Computed values

formula	theory	lowest optical phonon frequency at Γ (imaginary shown as negative) [cm-1]	direction-averaged CLTE at 300 K [×10⁻⁶ K⁻¹]	Grüneisen γ(300 K)	CP(T = 300 K) [J/(mol K)]	298.15 K entropy [J/(mol K)]
Ruddlesden-Popper Ba₂SnO₄	PET-OMAD-S (machine-learned potential)	88.41	11.93	1.693	153.16	195.79